{"formula": "Zn5S4Se", "sg": "R3m, #160", "case": "(11-20) surface plane, 7.7 Å film", "xc": "optB88-vdW", "surface electron affinity (EA) [eV]": 3.82}
{"formula": "SnGeS2Se2", "sg": "Cm, #8", "case": "2D form, 1 layer", "xc": "HSE06@PBE", "surface electron affinity (EA) [eV]": 5.37}
{"formula": "TiSnO4", "sg": "Cmmm, #65", "case": "(010) surface plane, 13.3 Å film", "xc": "LDA", "surface electron affinity (EA) [eV]": 5.78}
{"formula": "Y2Ni2BiSb", "sg": "R3m, #160", "case": "(11-20) surface plane, 4.5 Å film", "xc": "LDA", "surface electron affinity (EA) [eV]": 2.97}
{"formula": "Si2GeN4", "sg": "P21/m, #11", "case": "(010) surface plane, 7.5 Å film", "xc": "rSCAN", "surface electron affinity (EA) [eV]": 4.91}
{"formula": "BiSbTe3", "case": "2D form", "xc": "PBEsol", "electron affinity (EA) [eV]": 4.39}
{"formula": "ScAlN2", "sg": "P4/mmm", "case": "(110) surface, 4.3 Å film", "xc": "rev-vdW-DF2", "surface electron affinity (EA) [eV]": 2.86}
{"formula": "LaLuO3", "sg": "P3m1, #156", "case": "(11-20) surface plane, 7.5 Å film", "xc": "PBE", "surface electron affinity (EA) [eV]": 1.37}
{"formula": "CdHgBr4", "case": "2D form", "xc": "PBEsol", "electron affinity (EA) [eV]": 4.89}
{"formula": "Li2TaNbO6", "sg": "Amm2, #38", "case": "(010) surface plane, 6.6 Å film", "xc": "PBEsol", "surface electron affinity (EA) [eV]": 3.85}
{"formula": "ThSiO4", "sg": "I41/amd", "case": "(110) surface, 5.0 Å film", "xc": "r2SCAN", "surface electron affinity (EA) [eV]": 2.71}
{"formula": "3R-WS2", "sg": "R3m", "case": "sheet, 3 layers", "xc": "r2SCAN+D3(BJ)", "remark": "doubtful", "surface electron affinity (EA) [eV]": 4.08}